tetragonal Rh2HfGa (space group I4/mmm, #139) by r2SCAN meta-GGA => energy above hull 0.0 meV/atom, cohesive energy 6.00 eV/atom, states at Fermi level 0.24 per eV per atom, unenhanced Sommerfeld coefficient 2.24 mJ/(mol K²), density 12.33 g/cm³, formation energy with spin-orbit coupling -0.981 eV/atom